GGA-PBEsol predicts that tetragonal Al4PtNiCo4Ir2Ti4 in I-42m has a volume of the conventional unit cell (32 atoms) of 415.2 Å³.
r²SCAN gives D022 Al3Ti in I4/mmm a unit cell volume of 125.2 Å³ and a number of formula units Z of 2.
PET-MAD-S 1.6 (machine-learned potential) gives Cs2PbF2Br4 in I4/mmm a conventional cell volume (18 atoms) of 612.4 Å³.
MACE-MPA-0+D3(BJ) (machine-learned potential) gives columbite-type SnO2 a cell volume V of 145.0 Å³, a number of atoms in the cell of 12 and a volume per atom of 12.09 Å³.
r²SCAN gives orthorhombic ScCoS in Pnma a volume of the unit cell of 156.5 Å³ and a number of formula units Z of 4.
MACE-MPA-0 (machine-learned potential) gives monoclinic Sn4ZnNi2 in C2/m a unit cell volume (14 atoms) of 283.1 Å³.
MACE-MPA-0 (machine-learned potential) predicts that orthorhombic Au4Pd6LaCa in Immm has a volume of the unit cell of 474.8 Å³, a number of formula units Z of 2 and a volume per atom of 19.79 Å³.
GGA-PBEsol gives rhombohedral BiLaBa2O6 in R-3 a cell volume V (hexagonal axes) of 502.6 Å³ and a number of atoms in the cell of 30.